First-principles data

With r²SCAN+rVV10, we obtain for Ag2BeCl4 (I-42m) a computed min. direct gap of 3.36 eV.
With HSE06, we obtain for NaAc5S8 (I-4) a computed min. direct gap of 3.18 eV, a computed energy gap including spin-orbit interaction of 3.06 eV and a computed direct gap Eg,dir with spin-orbit coupling included of 3.06 eV.